compound; space group; system; method; remark; E − E(FM start) [meV per Mn atom]
MnV2S2Se2; C2/m; spins up-up-down; LDA; doubtful; 56.26